Simulation summary

At the r²SCAN+rVV10 level, Rb2KScBr6 (P21/c) shows an electron effective mass of 8.80 m₀.

According to r2SCAN, the dilute limit of Cu doping in Mo3Ta2W4 (P4/nmm) has an enthalpy of dissolution per Cu atom of 1.77 eV and a solution energy of Cu referenced to its chemical potential at saturation of 1.77 eV.